Calculated properties

A F–F defect pair (F_i–F_i) in fluorite CaF2 was studied in hybrid DFT (HSE06), where its total magnetisation (charge state 0) equals 2 μ_B, its total magnetisation (charge state -1) equals 1 μ_B and its total magnetisation (charge state -2) equals 0 μ_B. Within hybrid DFT (HSE06), an O–La defect pair (O_i–La_Al) in sapphire (Al2O3) is found to have a total magnetisation (charge state +2) of 2 μ_B, a total magnetisation (charge state +1) of 1 μ_B, a total magnetisation (charge state 0) of 0 μ_B and a total magnetisation (charge state -2) of 0 μ_B. A N–Mg defect pair (N_O–Mg_In) in bixbyite In2O3 (Ia-3) was studied in hybrid DFT (HSE06) (remark: the host may rearrange around Mg_In–N_O(+4)), where its total magnetisation (charge state +4) equals 0 μ_B. Within hybrid DFT (HSE06), Mg on Si's site next to Mg on Si's site in α-quartz SiO2 (P3221) (remark: Mg_Si–Mg_Si(-3) may not be converged; Mg_Si–Mg_Si can rearrange into a lower defect) is found to have a total magnetisation (charge state -3) of 1 μ_B. Within hybrid DFT (HSE06), Zn on Si's site next to interstitial Si in diamond cubic Si (Fd-3m) (remark: Zn_Si–Si_i(+1) has rearranged away from the named sites) is found to have a total magnetisation (charge state +1) of 1 μ_B. A Ta–O defect pair (Ta_Mo–O_S) in 2H-MoS2 (P63/mmc) was studied in hybrid DFT (HSE06), where its total magnetisation (charge state -1) equals 0 μ_B. Ga on As's site next to N on As's site in zinc-blende GaAs (F-43m) was studied in hybrid DFT (HSE06) (remark: another spin is within 0.1 eV), where its total magnetisation (charge state 0) equals 2 μ_B. A vacancy–Zn defect pair (v_Al–Zn_Al) in AlN was studied in hybrid DFT (HSE06) (remark: Zn_Al–v_Al can rearrange into a lower defect), where its total magnetisation (charge state -2) equals 2 μ_B and its total magnetisation (charge state -3) equals 1 μ_B.